DFT results

[r2SCAN+rVV10 with HSE06 band edges] CdCu₂GeTeSe₃ [Cm], Mg-on-Cu substitution (remark: further charges may be stable): transition level above valence band (+1/0) = 0.79 eV, transition level below conduction band (+1/0) = 0.01 eV
[r2SCAN with HSE06 band edges] GaIn₃N₄ [Cm], Mg-on-Ga substitution: transition level above valence band (0/-1) = 0.06 eV, transition level below conduction band (0/-1) = 0.95 eV
[r2SCAN] diamond cubic Si [Fd-3m], Ga on Si's site next to interstitial Cr: transition level above valence band (+1/0) = 0.11 eV
[r2SCAN with HSE06 band edges] SrSc₂Se₄O₁₂ [P1̄], N-on-O substitution, Wyckoff site 2i, x = 0.28, y = 0.02, z = 0.68: transition level above valence band (+3/+2) = 1.27 eV, transition level below conduction band (+3/+2) = 4.36 eV, transition level above valence band (0/-1) = 1.82 eV, transition level below conduction band (0/-1) = 3.80 eV
[r2SCAN] HfSiO₄ (hafnium orthosilicate) [I4₁/amd], Al-Al pair (Al_Si–Al_Si) (remark: the host may rearrange around Al_Si–Al_Si(+1)): transition level above valence band (+1/0) = -0.11 eV
[r2SCAN+rVV10 with HSE06 band edges] C₁₃H₂₀N₂O (prilocaine) [P1̄], O vacancy defect (remark: further charges may be stable): transition level above valence band (0/-1) = 3.17 eV, transition level below conduction band (0/-1) = 2.11 eV
[r2SCAN with HSE06 band edges] MgSnN₂ (magnesium tin nitride) [I4̄2d], Sn-on-Mg antisite defect (remark: further charges may be stable): transition level above valence band (+2/+1) = 2.07 eV, transition level below conduction band (+2/+1) = 0.11 eV, transition level above valence band (+1/0) = 2.15 eV, transition level below conduction band (+1/0) = 0.03 eV
[DD-RSH-CAM] BaSb₂O₆ (barium metaantimonate) [P3̄1m], O vacancy defect (remark: further charges may be stable): transition level above valence band (+2/0) = 4.34 eV, transition level below conduction band (+2/0) = 2.46 eV, transition level above valence band (0/-1) = 6.13 eV, transition level above valence band (-1/-2) = 6.39 eV